In4PSb3 [R3m] | PET-OMAD-S (machine-learned potential) | volume of the conventional unit cell (hexagonal axes): 771.8 Å³ | number of formula units Z: 3 | volume per atom: 32.16 Å³
Zr3Ge3N8 [R3] | PET-OMAD-S (machine-learned potential) | volume of the conventional unit cell (hexagonal axes): 521.6 Å³ | number of formula units Z: 3
WC-type MoP | LDA | volume of the conventional unit cell: 27.93 Å³ | number of atoms in the cell: 2 | volume per atom: 13.97 Å³
LuMnSiO5 [C2/c] | r2SCAN | volume of the conventional unit cell (Z = 4): 354.9 Å³ | volume per atom: 11.09 Å³